Crystal  Space group  Theory  Result
monoclinic CoRhAs2  P2_1/m  r²SCAN  cell volume V (8 atoms) 115.0 Å³
orthorhombic CaMgTi2O6  Pmn2_1  r²SCAN  cell volume V (20 atoms) 211.0 Å³
Ti3Sn  Pm-3n  r2SCAN+rVV10  cell volume V (Z = 2) 141.6 Å³
hcp Ag  -  RPBE  cell volume V 37.42 Å³; number of atoms in the cell 2; volume per atom 18.71 Å³
monoclinic Cs3NaU2S6  C2/m  r2SCAN+rVV10  cell volume V (24 atoms) 707.3 Å³
triclinic Fe2Pt2O7  P-1  r2SCAN+U  cell volume V 235.6 Å³; number of atoms in the cell 22; volume per atom 10.71 Å³
La2NiSi  Amm2  r2SCAN+rVV10  cell volume V (Z = 2) 190.6 Å³
orthorhombic FeCo2Ni5  Cmmm  EAM (force field)  cell volume V (16 atoms) 176.6 Å³; volume per atom 11.04 Å³
monoclinic In2SbSe5  C2/m  r2SCAN+rVV10  cell volume V (Z = 4) 829.8 Å³
orthorhombic Sn3SiO8  Cmmm  MACE-MPA-0 (machine-learned potential)  cell volume V 271.4 Å³; number of formula units Z 2; volume per atom 11.31 Å³
rhombohedral Sn2Si3C5  R3m  PET-OMAD-S (machine-learned potential)  cell volume V (hexagonal axes) 375.4 Å³; number of atoms in the cell 30
trigonal Ba4SrTa4O15  P-3m1  GGA-PBEsol  cell volume V 335.4 Å³; number of atoms in the cell 24